Simulation summary

[DFT (r2SCAN)] GeRuS (Pmn2_1, orthorhombic), calculated at 600 K: median phonon mean free path for heat conduction = 43 nm, median group velocity v_g of the heat carriers = 3.4 km/s, thermal-conductivity-weighted median phonon lifetime = 12 ps